Computed values

When SrRhAl4 (Pmma) is calculated with DFT (r2SCAN), the shear modulus is 46.4 GPa, the Young's modulus is 113 GPa, the Poisson ratio is 0.22, the density is 4.18 g/cm³, the hydrostatic bulk modulus is 63.1 GPa and the universal anisotropy index is 0.80.

When orthorhombic CrNi₂Ru (Pmmn, No. 59) is calculated with DFT (r2SCAN), the shear modulus is 95.7 GPa, the Young's modulus is 248 GPa, the Poisson ratio is 0.30, the density is 9.54 g/cm³, the hydrostatic bulk modulus is 202 GPa and the universal anisotropy index is 0.19.

We ran DFT (r2SCAN) on orthorhombic CrFe₅Al₆ (Cmmm, No. 65) and found that its shear modulus is 63.6 GPa, its Young's modulus is 162 GPa, its Poisson ratio is 0.27, its density is 5.24 g/cm³, its hydrostatic bulk modulus is 114 GPa and its universal anisotropy index is 4.5.

We ran DFT (r2SCAN) on orthorhombic ordered Ta₁.₅Nb₁.₅W (Pmmm, No. 47) and found that its shear modulus is 52.8 GPa, its Young's modulus is 146 GPa, its Poisson ratio is 0.39, its density is 14.2 g/cm³, its hydrostatic bulk modulus is 217 GPa and its universal anisotropy index is 0.33.